r2SCAN predicts that monoclinic Cu$_2$MnGeTe$_2$S$_2$ (C2) has an elastic constant C$_{44}$ of 34.8 GPa, an elastic constant C$_{55}$ of 23.4 GPa, an elastic constant C$_{66}$ of 35.1 GPa, an elastic constant C$_{15}$ of -9.5 GPa, an elastic constant C$_{25}$ of 1.2 GPa and an elastic constant C$_{35}$ of 8.4 GPa.
r2SCAN predicts that rhombohedral Ca$_{10}$Al$_6$Ge$_9$ (R$\bar{3}$m) has an elastic constant C$_{11}$ of 110 GPa, an elastic constant C$_{12}$ of 31.1 GPa, an elastic constant C$_{13}$ of 22.1 GPa, an elastic constant C$_{33}$ of 105 GPa, an elastic constant C$_{44}$ of 38.8 GPa and an elastic constant C$_{14}$ of -2.0 GPa.
r2SCAN predicts that orthorhombic scandium monocarbide (Pnma) has an elastic constant C$_{11}$ of 278 GPa, an elastic constant C$_{12}$ of 65.9 GPa, an elastic constant C$_{13}$ of 107 GPa, an elastic constant C$_{22}$ of 364 GPa, an elastic constant C$_{23}$ of 86.8 GPa and an elastic constant C$_{33}$ of 297 GPa.
r2SCAN predicts that Ca$_3$Ga$_2$Si$_3$O$_{12}$ garnet has an elastic constant C$_{11}$ of 298 GPa, an elastic constant C$_{12}$ of 96.8 GPa and an elastic constant C$_{44}$ of 89.2 GPa.
r2SCAN gives orthorhombic ZrPd$_2$Zn (Pmmn) an elastic constant C$_{44}$ of 36.2 GPa, an elastic constant C$_{55}$ of 27.0 GPa and an elastic constant C$_{66}$ of 34.1 GPa.
r2SCAN predicts that tetragonal MgTiNi (P4/nmm) has an elastic constant C$_{11}$ of 149 GPa, an elastic constant C$_{12}$ of 50.5 GPa, an elastic constant C$_{13}$ of 63.9 GPa, an elastic constant C$_{33}$ of 88.6 GPa, an elastic constant C$_{44}$ of 55.0 GPa and an elastic constant C$_{66}$ of 54.3 GPa.
r2SCAN+rVV10 gives monoclinic Ba$_2$GaSnAs (P2$_1$/m) an elastic constant C$_{11}$ of 45.4 GPa, an elastic constant C$_{12}$ of 15.2 GPa, an elastic constant C$_{13}$ of 21.3 GPa, an elastic constant C$_{22}$ of 76.8 GPa, an elastic constant C$_{23}$ of 19.3 GPa and an elastic constant C$_{33}$ of 50.3 GPa.
r2SCAN gives orthorhombic EuPdZn (Pnma) an elastic constant C$_{11}$ of 90.5 GPa, an elastic constant C$_{12}$ of 46.2 GPa, an elastic constant C$_{13}$ of 49.7 GPa, an elastic constant C$_{22}$ of 101 GPa, an elastic constant C$_{23}$ of 73.7 GPa and an elastic constant C$_{33}$ of 94.3 GPa.